Calculated properties

| Formula | Space group | Case | Theory | Remark | ΔE_sub [eV] |
|---|---|---|---|---|---|
| TaMoS3Se | Cm | Cl substituting for S (site 1 of 3), 1 in 18 | r2SCAN meta-GGA | doubtful: it includes the strain energy of another functional's geometry | -0.5 |
| Rh4NiSi2 | R-3m | As substituting for Si, 1 in 8 | HSE06 hybrid DFT | doubtful: it includes the strain energy of another functional's geometry | 0.7 |